Computed values

harmonic phonons in HSE06 (as a correction to r2SCAN's, with PBEsol+U's Born charges) run on O₇P₂V₂ [No. 14], element: V finished: ω_upper/ω_lower of the lowest phonon gap (HSE06, 1 if none) = 1.06, ZPE (HSE06) = 93.4 meV per atom, phonon entropy at 298 K calculated with the HSE06 hybrid functional = 169 J/(mol K), heat capacity at 298 K in the harmonic approximation (HSE06) = 178 J/(mol K), mean vibration frequency ⟨ω⟩ of vanadium atoms at the HSE06 level = 233 cm-1, V mean force constant ⟨F⟩ from HSE06 = 191 N/m
harmonic phonons in HSE06 (as a correction to r2SCAN's) run on BKLi₂O₃ [No. 62] finished: ω_upper/ω_lower of the lowest phonon gap (HSE06, 1 if none) = 1.07, ZPE (HSE06) = 86.7 meV per atom, phonon entropy at 298 K calculated with the HSE06 hybrid functional = 130.2 J/(mol K), heat capacity at 298 K in the harmonic approximation (HSE06) = 118.3 J/(mol K)
harmonic phonons in HSE06 (as a correction to r2SCAN's) run on BBeO₅Ta [No. 14] finished: ω_upper/ω_lower of the lowest phonon gap (HSE06, 1 if none) = 1.03, ZPE (HSE06) = 106.8 meV per atom, phonon entropy at 298 K calculated with the HSE06 hybrid functional = 90.4 J/(mol K), heat capacity at 298 K in the harmonic approximation (HSE06) = 112.8 J/(mol K)
harmonic phonons in HSE06 (as a correction to r2SCAN's) run on MgCd4O5 [C2/m], element: Mg finished: ω_upper/ω_lower of the lowest phonon gap (HSE06, 1 if none) = 1, ZPE (HSE06) = 46.4 meV per atom, phonon entropy at 298 K calculated with the HSE06 hybrid functional = 257 J/(mol K), heat capacity at 298 K in the harmonic approximation (HSE06) = 217 J/(mol K), mean vibration frequency ⟨ω⟩ of magnesium atoms at the HSE06 level = 260 cm-1, Mg mean force constant ⟨F⟩ from HSE06 = 104 N/m